Computed values

FeCo2PtN (P4/mmm) was studied in rVV10, where its net moment per formula unit equals 6.12 μB.
cubic Cs₆OSe₂ (Fm-3m, No. 225) was studied in HSE06+D3, where its magnetic moment per formula unit equals 0.00 μB.
tetragonal AcTeSe (P4bm, No. 100) was studied in r2SCAN+rVV10, where its total spin moment equals 0.00 μB per formula unit.
monoclinic PtMn₄O₅ (P2/m, No. 10) was studied in r²SCAN, where its magnetic moment equals 0.21 μB/formula unit.
hexagonal Mo₂Cs₃Br₉ (P6₃/mmc, No. 194) was studied in r2SCAN+U+rVV10, where its net moment equals 0.00 μB/formula unit.
monoclinic TaNiF₆ (C2/m, No. 12) was studied in rev-vdW-DF2 (remark: another spin order may be lower), where its net magnetic moment equals 1.00 μB per formula unit.
Within r2SCAN+U+rVV10, CsTiVBr6 (C2) is found to have a net magnetic moment of 0.00 μB per formula unit.
Within r²SCAN, orthorhombic Lu₂Ba₂O₅ (Ima2, No. 46) is found to have a magnetic moment per formula unit of 0.00 μB.
Gd2Ir6Be11 (R-3m) was studied in r²SCAN, where its magnetic moment equals 13.99 μB/formula unit.
FeAsF6 (R-3) was studied in r2SCAN+rVV10 (remark: not the ground state), where its net moment per formula unit equals 5.00 μB.
Within r2SCAN+rVV10, CaInN (Cmcm) is found to have a total magnetic moment of 0.00 μB per formula unit.
Rb2Mn3Te4 (Ccce) was studied in r2SCAN+rVV10, where its total magnetic moment equals 0.00 μB per formula unit.